- monoclinic S24Sb4Sc4Sn7 (C2/m): HSE06+D3 ΔH_f -0.83 eV atom⁻¹
- orthorhombic Ru5Ta (Cmmm): RPA@r2SCAN ΔH_f -0.08 eV atom⁻¹
- hexagonal PbSe2Ta (P-6m2): LAK ΔH_f -0.71 eV atom⁻¹
- monoclinic Br3NbTe (P2/c): r2SCAN+rVV10 ΔH_f -0.90 eV atom⁻¹
- triclinic Ca3La2N4 (P-1): r2SCAN meta-GGA ΔH_f -1.17 eV atom⁻¹
- trigonal HfP2Sb2Zr3 (P3m1): r2SCAN meta-GGA ΔH_f -1.25 eV atom⁻¹
- hexagonal Al3Ge2RuY3 (P-62m): r2SCAN meta-GGA ΔH_f -0.87 eV atom⁻¹
- monoclinic Ca5H2O8Si2 (P2_1/c): r2SCAN meta-GGA ΔH_f -2.86 eV atom⁻¹
- orthorhombic Cr2MoNi2W (Imm2), periodic 1/1 multilayer: r2SCAN-L (remark: doubtful: it includes the strain energy of another functional's geometry) ΔH_f 0.08 eV atom⁻¹
- cubic MoScV4 (F-43m): r2SCAN+rVV10 (remark: doubtful: it includes the strain energy of another functional's geometry) ΔH_f 0.14 eV atom⁻¹
- monoclinic Ga5La5Rh2 (C2/m): r2SCAN meta-GGA ΔH_f -0.70 eV atom⁻¹
- monoclinic Ge4S6Si (Cc): r2SCAN+rVV10 ΔH_f -0.30 eV atom⁻¹
- tetragonal Be2CuPt3 (P4/mmm): r2SCAN meta-GGA ΔH_f -0.61 eV atom⁻¹
- orthorhombic CdMgPb2Sn4Te8 (Fmmm): PET-MAD-S 1.6 (machine-learned potential) ΔH_f -0.44 eV atom⁻¹
- monoclinic Ca2Pb3SnTe6 (C2): GGA-PBEsol (remark: doubtful: it relaxed to a cell whose proportions differ from the given one's by over 8%) ΔH_f -0.77 eV atom⁻¹
- rhombohedral GeMgSe2 (R-3m): DFT-LDA (remark: doubtful: it includes the strain energy of another functional's geometry) ΔH_f -0.71 eV atom⁻¹